Task: estimate the r2SCAN meta-GGA result for Mg2 S4 Si1 (space group #62).
Answer: magnetic moment 0.00 μB per formula unit

Q: What does DFT (PBE) give for SrCrHO2 (space group C2221)?
A: The magnetic moment is 0.00 μB per formula unit.

Q: What does DFT (PBE) give for Ir3 Si2 U1 (space group #191)?
A: The magnetic moment is 2.22 μB per formula unit.

Q: What does r2SCAN+rVV10 give for Ge1 Nb1 Sb1 (space group #129)?
A: The magnetic moment is 0.00 μB per formula unit.

Task: estimate the r2SCAN meta-GGA result for Ga4 Sn3 Sr11 (space group #225).
Answer: magnetic moment 0.00 μB per formula unit

Q: What does r2SCAN+rVV10 give for Bi1 O3 Sb1 (space group #14)?
A: The magnetic moment is 0.00 μB per formula unit.

Q: What does r2SCAN meta-GGA give for Co1 Cr1 P1 (space group #189)?
A: The magnetic moment is 0.00 μB per formula unit.

Q: What does r2SCAN meta-GGA give for C1 O4 Tl4 (space group #8)?
A: The magnetic moment is 0.00 μB per formula unit.

Task: estimate the PBE+U result for Eu1 O4 Y2 (space group #227) (remark: other calculations of this phase find no net moment).
Answer: magnetic moment 7.0 μB per formula unit

Q: What does r2SCAN meta-GGA give for Eu1 Ir2 (space group #227)?
A: The magnetic moment is 6.17 μB per formula unit.

Task: estimate the r2SCAN meta-GGA result for Ca3 Eu1 Pt2 Si6 (space group #191).
Answer: magnetic moment 0.00 μB per formula unit

Task: estimate the vdW-DF3-opt2 result for Se2 Ta3 (space group #139).
Answer: magnetic moment 0.00 μB per formula unit

Task: estimate the r2SCAN meta-GGA result for LiCa4Al3N6 (space group C2).
Answer: magnetic moment 0.00 μB per formula unit

Task: estimate the r2SCAN meta-GGA result for Al1 Mg1 O4 Sc1 (space group #160).
Answer: magnetic moment 0.00 μB per formula unit

Q: What does DFT (PBEsol) give for As1 Cu1 Np1 O1 (space group #129) (remark: another spin order may be lower)?
A: The magnetic moment is 3.10 μB per formula unit.

Q: What does r2SCAN0 give for O32 Si7 Sr16 W1 (space group #1)?
A: The magnetic moment is 0.00 μB per formula unit.

Q: What does r2SCAN meta-GGA give for B1 F1 H2 Mg3 O5 (space group #6)?
A: The magnetic moment is 0.00 μB per formula unit.

Task: estimate the r2SCAN meta-GGA result for Ag1 Ni1 (space group #156) (remark: another spin order may be lower).
Answer: magnetic moment 0.61 μB per formula unit

Task: estimate the PBEsol+SOC result for B2 Mn1 (space group #59).
Answer: magnetic moment 0.33 μB per formula unit

Task: estimate the r2SCAN+rVV10 result for B1 Cs1 O2 (space group #167).
Answer: magnetic moment 0.00 μB per formula unit

Task: estimate the r2SCAN meta-GGA result for Fe5 Ir3 (space group #65).
Answer: magnetic moment 18.5 μB per formula unit

Task: estimate the r2SCAN meta-GGA result for Heusler VNi$_2$Sn (space group #225) (remark: other calculations of this phase find no net moment).
Answer: magnetic moment 2.14 μB per formula unit

Q: What does r2SCAN meta-GGA give for Li3SrCaPN4 (space group P21)?
A: The magnetic moment is 0.00 μB per formula unit.

Task: estimate the r2SCAN meta-GGA result for Ba1 C2 Mn1 O6 (space group #167) (remark: other calculations of this phase find no net moment).
Answer: magnetic moment 5.0 μB per formula unit

Q: What does r2SCAN meta-GGA give for Co1 Fe1 Ge1 Si1 Ta1 W1 (space group #1)?
A: The magnetic moment is 0.00 μB per formula unit.

Task: estimate the r2SCAN meta-GGA result for KNO (space group C2/c).
Answer: magnetic moment 0.00 μB per formula unit

Task: estimate the DFT (PBEsol) result for Cd2 Os2 Zr3 (space group #139).
Answer: magnetic moment 0.00 μB per formula unit

Q: What does r2SCAN+rVV10 give for F1 K1 O2 Tc1 (space group #123)?
A: The magnetic moment is 0.00 μB per formula unit.

Task: estimate the r2SCAN+rVV10 result for Bi2 Br1 S4 Sb1 (space group #12).
Answer: magnetic moment 0.00 μB per formula unit

Q: What does r2SCAN+rVV10 give for O5 Ta1 V1 (space group #14)?
A: The magnetic moment is 0.00 μB per formula unit.

Q: What does r2SCAN+rVV10 give for O3 Pt1 Zn1 (space group #161)?
A: The magnetic moment is 0.00 μB per formula unit.

Q: What does r2SCAN+rVV10 give for Ag5 Ba2 Gd1 Se6 (space group #12)?
A: The magnetic moment is 0.00 μB per formula unit.